Simulation summary

Y3Co2Zn in P4/mmm | r2SCAN | total magnetic moment per atom: 0.2 Bohr magnetons per atom
Al<sub>4</sub>PSb<sub>3</sub> in R3m, Va<sub>Sb</sub><sup>×</sup> defect (site 1 of 3), periodic cell with 32 atoms | r2SCAN | average nearest-neighbor outward relaxation at the defect site: -0.201 Å | max. displacement of host atoms: 0.339 Å
Ir<sub>4</sub>Ge<sub>3</sub>Si in Pm | r2SCAN | elastic constant C<sub>11</sub>: 405 GPa | elastic constant C<sub>12</sub>: 160 GPa | elastic constant C<sub>13</sub>: 130 GPa | elastic constant C<sub>22</sub>: 193 GPa | elastic constant C<sub>23</sub>: 167 GPa | elastic constant C<sub>33</sub>: 290 GPa
indium tellurate (In<sub>2</sub>TeO<sub>6</sub>) in Pnnm, 600 K | r2SCAN | κ<sub>L</sub> along a: 4.0 W m-1 K-1 | lattice contribution to the b-axis thermal conductivity: 7.2 W m-1 K-1 | lattice thermal conductivity along [001]: 5.6 W m-1 K-1
La<sub>2</sub>Cu<sub>3</sub>GaGe<sub>4</sub> in P-4m2 | r2SCAN | 4p-projected local density of states at the Fermi level per eV per germanium atom: 0.21
BaMg<sub>2</sub>Sb<sub>2</sub> in I4/mmm | r2SCAN+rVV10 | per-axis rms displacement of Ba atoms from equilibrium at 298 K: 0.140 Å | per-axis rms displacement of Mg atoms from equilibrium at 298 K: 0.116 Å | per-axis rms displacement of Sb atoms from equilibrium at 298 K: 0.110 Å
tetradymite-type Sb<sub>2</sub>SeTe<sub>2</sub> | PET-OMAD-S+D3(BJ) (machine-learned potential) | lowest optical phonon frequency at Γ (imaginary shown as negative): 53.28 1/cm
HfO2 in Pca21, vacancy of O next to interstitial H | PBE0 (remark: the atom fills the vacancy) | (3+/+) thermodynamic transition level above the valence band edge: 2.77 eV | (+/-) thermodynamic transition level above the valence band edge: 5.44 eV
MoCr<sub>4</sub>Mg in F-43m | HSE06 (remark: without LO-TO splitting) | highest optical phonon frequency at Γ: 376 1/cm
MnRuIrSn in F-43m | r2SCAN+SOC | m<sub>orb</sub>(Ru) for M ∥ [1 −1 1]: -0.020 Bohr magnetons | m<sub>orb</sub>(Ru) for M ∥ [110]: -0.006 Bohr magnetons
Sc<sub>4</sub>InSnN in Cmcm | r2SCAN | ε<sub>2</sub> at 3 eV excluding the intraband (Drude) term: 13 | ε<sub>2</sub> at 5 eV excluding the intraband (Drude) term: 9.6
Ge<sub>5</sub>TeSe<sub>4</sub> in C2/m, mobile holes (h⁺) | HSE06+SOC | (PF/τ)_max (300 K): 23 ×10¹⁰ W/(m K² s) | (PF/τ)_max (600 K): 74 ×10¹⁰ W/(m K² s) | (PF/τ)_max (900 K): 120 ×10¹⁰ W/(m K² s)
wurtzite boron nitride, [1-100], [11-20] shear strain component = +2.25% | HISS | lowest optical phonon frequency at Γ (imaginary shown as negative): 500.0 1/cm
FrCuS in Cmcm | r2SCAN+rVV10 | average Bader charge of Fr: 0.80 e | average Bader charge of Cu: 0.25 e | average Bader charge of S: -1.05 e
Rh<sub>2</sub>CuSn in P4/mmm | r2SCAN | V<sub>zz</sub> at the Rh nucleus: -6.25 ×10²¹ V/m² | asymmetry parameter of the electric field gradient at Rh: 0.47 | V<sub>zz</sub> at the Cu nucleus: -2.09 ×10²¹ V/m² | asymmetry parameter of the electric field gradient at Cu: 0.00 | magnitude of the Cu quadrupole coupling constant: 11.1 MHz | highest nuclear quadrupole resonance frequency of copper: 5.55 MHz
Ta4W3Mo in Pmmm | r2SCAN | density of states at the Fermi level with spin-orbit coupling: 0.78 per eV per atom